Al$_2$KNaTe$_4$ (space group I$\bar{4}$)
functional: HSE06
computed smallest direct gap: 2.86 eV
density ρ: 3.66 g/cm³

C$_3$Ta$_2$Zr (space group P$\bar{3}$m1)
functional: PBEsol
ρ × λ parallel to the c axis: 9.781 10⁻¹⁶ Ω m²